Calculated properties

Crystal & Symmetry & Method & Formation energy [eV per atom] & experiment \\
\hline
delafossite CuAlO$_2$ & R-3m, No. 166 & DFT-HSE06 & -2.2 & - \\
tetragonal Ti$_2$O$_2$F & I4/mmm, No. 139 & DFT-r2SCAN & -3.1 & - \\
Cu2InGaO4 & R-3m & DFT-r2SCAN & -1.4 & - \\
cubic CsEuCl$_3$ & Pm-3m, No. 221 & r²SCAN+rVV10 & -2.6 & - \\
orthorhombic Li$_2$IrN & Immm, No. 71 & DFT-r2SCAN & -0.5 & - \\
gamma-MoC & P-6m2, No. 187 & PET-OMat-S (machine-learned potential) & -0.2 & formation enthalpy = -8.4 kJ/mol (simple hexagonal, 298 K) \\
trigonal Ta$_3$MoC$_2$ & P3m1, No. 156 & PET-MAD-S 1.6 (machine-learned potential) & -0.6 & - \\
Li2ZnSiS4 & I-42m & DFT-r2SCAN & -1.2 & - \\